Compound & Theory & Remark & Result \\
\hline
ThOTe(001) covered by Cu$_3$Sn(001) & r2SCAN+rVV10 & this method failed a lab check: work of separation & ideal work of separation 0.39 J/m^2 \\
P42/mnm GeO2(110) on P-4m2 InGaP2(100) [zincblende (110)] & r2SCAN+rVV10 & - & ideal work of separation 0.76 J/m^2; shortest interfacial contact distance 1.69 angstrom; interface dipole (ID) 2.03 eV \\